DFT results

formula, system, method, drift mobility at 300 K [cm²/(V s)], weighted mobility μw at 300 K [cm²/(V s)], carrier diffusion coefficient at 300 K [cm²/s], τm(300 K) [fs], "percentage of resistivity due to acoustic-phonon scattering, rounded to the nearest 5 percent", conductivity effective mass at 300 K [m_e]
hexagonal cadmium telluride, hole transport, PBEsol on HSE06 bands + SOC, 95, 41, 2.5, 35, 5, 0.66
beta-NaFeO2-type magnesium silicon nitride, mobile electrons, PBEsol on HSE06 bands, 310, 69, 8.0, 66, 35, 0.37